DFT results

crystal  space group  functional  remark  undoped Seebeck coefficient at 300 K [μV/K]  undoped Seebeck coefficient at 600 K [μV/K]  undoped Seebeck coefficient at 900 K [μV/K]
orthorhombic As1 Cd1 Sb1 Sn1  I2<sub>1</sub>2<sub>1</sub>2<sub>1</sub>  r²SCAN + SOC  The undoped crystal's own electrons and holes change the coefficient by 10 μV/K or more up to 10¹⁹ per cm³ at 300 K, up to 10¹⁹ at 600 K and up to 10²⁰ at 900 K, and the second set's often at heavier doping and lower temperature too. Those values, of which some even have their sign reversed, hang on the gap, and on giving electrons and holes the same relaxation time. r2SCAN usually makes a gap too narrow. HSE06 gives these bands a gap of 0.01 eV  -61  -71  -81